{"formula": "tetragonal Sr5Sn3F", "sg": "I4/mcm", "xc": "DFT-r2SCAN", "E_hull [meV per atom]": 0.0, "cohesive energy (E_coh) [eV per atom]": 3.54, "DOS at the Fermi level [per eV per atom]": 0.43, "γ_bare [mJ/(mol K²)]": 9.18, "crystal density [g/cm3]": 4.56, "formation enthalpy with spin-orbit coupling [eV per atom]": -1.359}
{"formula": "monoclinic Na5CeO4", "sg": "C2/m", "xc": "r2SCAN+U", "E_hull [meV per atom]": 28, "DOS at the Fermi level [per eV per atom]": 0.08, "γ_bare [mJ/(mol K²)]": 1.9, "crystal density [g/cm3]": 3.11}
{"formula": "La2Pd7Al12", "sg": "P-6", "xc": "DFT-r2SCAN", "E_hull [meV per atom]": 14, "cohesive energy (E_coh) [eV per atom]": 4.60, "DOS at the Fermi level [per eV per atom]": 0.25, "γ_bare [mJ/(mol K²)]": 12.6, "crystal density [g/cm3]": 6.19}
{"formula": "V3N2", "sg": "R-3c", "case": "(0001) surface, 9.4 Å film", "xc": "PBEsol+DMFT", "Sommerfeld coefficient [mJ/(mol K²)]": 16.670}
{"formula": "tetragonal Ru4PtGa5", "sg": "P4/mmm", "xc": "DFT-r2SCAN", "E_hull [meV per atom]": 37, "cohesive energy (E_coh) [eV per atom]": 4.91, "DOS at the Fermi level [per eV per atom]": 0.63, "γ_bare [mJ/(mol K²)]": 14.9, "crystal density [g/cm3]": 11.49, "formation enthalpy with spin-orbit coupling [eV per atom]": -0.391}
{"formula": "orthorhombic KAuS", "sg": "Cmcm", "xc": "DFT-PBEsol", "lowest optical phonon frequency at Γ (imaginary shown as negative) [cm⁻¹]": 40.46, "average linear CTE at 300 K [ppm/K]": 38.47, "mean Gruneisen parameter ⟨γ⟩ (300 K)": 1.190, "Cp at 300 K [J/(mol K)]": 73.68, "standard entropy at 298.15 K [J/(mol K)]": 131.13}
{"formula": "trigonal Li3SmBi2", "sg": "P-3m1", "xc": "DFT-r2SCAN", "remark": "4f levels left out", "E_hull [meV per atom]": 0.0, "DOS at the Fermi level [per eV per atom]": 0.03, "γ_bare [mJ/(mol K²)]": 0.36, "crystal density [g/cm3]": 7.01, "formation enthalpy with spin-orbit coupling [eV per atom]": -0.810}
{"formula": "CaMgAg4", "sg": "F-43m", "xc": "DFT-r2SCAN", "E_hull [meV per atom]": 31, "cohesive energy (E_coh) [eV per atom]": 2.74, "DOS at the Fermi level [per eV per atom]": 0.47, "γ_bare [mJ/(mol K²)]": 6.66, "crystal density [g/cm3]": 6.68}
{"formula": "orthorhombic MgRuZn", "sg": "Imma", "xc": "DFT-r2SCAN", "E_hull [meV per atom]": 55, "cohesive energy (E_coh) [eV per atom]": 3.29, "DOS at the Fermi level [per eV per atom]": 0.43, "γ_bare [mJ/(mol K²)]": 3.06, "crystal density [g/cm3]": 6.73}
{"formula": "cubic Ir3Rh", "sg": "Pm-3m", "xc": "PBEsol+DMFT", "Sommerfeld coefficient [mJ/(mol K²)]": 9.404}
{"formula": "tetragonal Ti2NbSi2", "sg": "P4/mbm", "xc": "PBEsol+DMFT", "Sommerfeld coefficient [mJ/(mol K²)]": 6.270}
{"formula": "Sc3Rh2Al", "sg": "P4/mmm", "xc": "DFT-r2SCAN", "E_hull [meV per atom]": 20, "cohesive energy (E_coh) [eV per atom]": 5.29, "DOS at the Fermi level [per eV per atom]": 0.44, "γ_bare [mJ/(mol K²)]": 6.24, "crystal density [g/cm3]": 5.82}
{"formula": "trigonal Ni2PtAl3", "sg": "P3m1", "case": "biaxially strained by -0.5% in the (10-10) plane", "xc": "PBEsol+DMFT", "Sommerfeld coefficient [mJ/(mol K²)]": 8.220}
{"formula": "non-crystalline Ni2Pd2P", "xc": "DFT-r2SCAN", "remark": "a learned potential made the glass", "lattice vibrational entropy at 300 K [k_B per atom]": 3.96, "ZPE [meV per atom]": 34.6}
{"formula": "tetragonal La327 (La3Ni2O7)", "xc": "PBEsol+DMFT", "Sommerfeld coefficient [mJ/(mol K²)]": 59.71}
{"formula": "monoclinic La2RuAgZn", "sg": "P21/m", "xc": "DFT-r2SCAN", "E_hull [meV per atom]": 46, "cohesive energy (E_coh) [eV per atom]": 4.01, "DOS at the Fermi level [per eV per atom]": 0.68, "γ_bare [mJ/(mol K²)]": 8.05, "crystal density [g/cm3]": 7.55}
{"formula": "monoclinic NbP2O7 (niobium pyrophosphate)", "sg": "P21", "xc": "DFT-r2SCAN", "phonon entropy Sph(50 K) [J/(mol K)]": 12, "phonon entropy Sph(100 K) [J/(mol K)]": 41, "phonon entropy Sph(200 K) [J/(mol K)]": 103, "phonon entropy Sph(298 K) [J/(mol K)]": 159, "phonon entropy Sph(600 K) [J/(mol K)]": 289, "phonon entropy Sph(1000 K) [J/(mol K)]": 404}
{"formula": "tetragonal MnInAl2", "sg": "P4/nmm", "xc": "PET-OMat, harmonic, on a structure that the potential relaxed and DFT didn't", "upper-to-lower edge frequency ratio of the lowest phonon band gap (machine-learning potential, 1 if no gap)": 1, "zero-point energy from a machine-learned potential [meV per atom]": 36.5, "MLIP vibrational entropy S_vib at 298 K [J/(mol K)]": 132.8}
{"formula": "monoclinic Co3PtNi2", "sg": "C2/m", "xc": "PBEsol+DMFT", "Sommerfeld coefficient [mJ/(mol K²)]": 129.42}
{"formula": "Y2Ni6Ga", "sg": "C2/m", "xc": "DFT-r2SCAN", "E_hull [meV per atom]": 59, "cohesive energy (E_coh) [eV per atom]": 4.71, "DOS at the Fermi level [per eV per atom]": 0.53, "γ_bare [mJ/(mol K²)]": 11.16, "crystal density [g/cm3]": 7.67}
{"formula": "MnPtZnGa", "sg": "I-4m2", "xc": "DFT-r2SCAN", "E_hull [meV per atom]": 54, "cohesive energy (E_coh) [eV per atom]": 3.77, "DOS at the Fermi level [per eV per atom]": 0.29, "γ_bare [mJ/(mol K²)]": 2.72, "crystal density [g/cm3]": 11.14, "formation enthalpy with spin-orbit coupling [eV per atom]": -0.453}
{"formula": "orthorhombic Na4P3", "sg": "Cmcm", "xc": "DFT-r2SCAN", "phonon entropy Sph(50 K) [J/(mol K)]": 20.3, "phonon entropy Sph(100 K) [J/(mol K)]": 72.8, "phonon entropy Sph(200 K) [J/(mol K)]": 163.1, "phonon entropy Sph(298 K) [J/(mol K)]": 225.4, "phonon entropy Sph(600 K) [J/(mol K)]": 342.3, "phonon entropy Sph(1000 K) [J/(mol K)]": 430.5}
{"formula": "CaMg2BiAs", "sg": "P3m1", "xc": "DFT-PBEsol", "lowest optical phonon frequency at Γ (imaginary shown as negative) [cm⁻¹]": 82.77, "average linear CTE at 300 K [ppm/K]": 15.01, "basal-plane linear expansion coefficient α⊥ at 300 K [ppm/K]": 13.52, "αc at 300 K [ppm/K]": 17.98, "mean Gruneisen parameter ⟨γ⟩ (300 K)": 1.332, "Cp at 300 K [J/(mol K)]": 120.10}
{"formula": "orthorhombic CaNi2Ge", "sg": "Pmmn", "xc": "DFT-r2SCAN", "E_hull [meV per atom]": 8, "cohesive energy (E_coh) [eV per atom]": 4.26, "DOS at the Fermi level [per eV per atom]": 0.43, "γ_bare [mJ/(mol K²)]": 4.08, "crystal density [g/cm3]": 5.47}